First-principles data

1. orthorhombic FePtO₃ [Cmmm, No. 65]: r²SCAN-L (remark: another spin order may be lower) net moment 3.00 μB/formula unit
2. orthorhombic Cu₂Si₂S₃O₃ [Pmm2, No. 25]: TM magnetic moment 0.43 μB per formula unit
3. orthorhombic rubidium beryllium phosphate [Pna2₁, No. 33]: PBE0 magnetic moment 0.00 μB/formula unit
4. orthorhombic LiGeNbO₅ [Pnma, No. 62]: r²SCAN+rVV10 net magnetic moment 0.00 μB per formula unit
5. Ti2TcO6 [P-421m]: r²SCAN+U net moment per formula unit 0.00 μB
6. cubic TmFe₂In [Fm-3m, No. 225]: PBE+U (remark: another spin order may be lower) net moment 5.74 μB/formula unit
7. tetragonal BeF₆ [I4/mmm, No. 139]: r²SCAN magnetic moment 0.00 μB per formula unit
8. trigonal V₁₄Mo₃₁N₄₈ [P-31m, No. 162]: r²SCAN total spin moment 0.00 μB per formula unit
9. B2 NiMn [Pm-3m, No. 221]: GGA-PBEsol net magnetic moment 4.29 μB/formula unit
10. rhombohedral ScHf₂Ni₉ [R-3m, No. 166]: r²SCAN net moment 0.70 μB/formula unit
11. chalcopyrite copper aluminum telluride: r²SCAN+rVV10 net moment 0.00 μB per formula unit
12. TiNi2Si2Bi [Pmmm]: r²SCAN (remark: the magnetic order is undecided) total spin moment per formula unit 0.26 μB
13. monoclinic IGZO [P2₁/m, No. 11]: HSE magnetic moment 0.00 μB per formula unit
14. tetragonal CaPtGa₃ [I4mm, No. 107]: r²SCAN+rVV10 net moment 0.00 μB/formula unit
15. orthorhombic Li₂Ge₂S₅ [Cmc2₁, No. 36]: r²SCAN magnetic moment per formula unit 0.00 μB
16. orthorhombic barium metagermanate [Cmc2₁, No. 36]: HSE total magnetic moment per formula unit 0.00 μB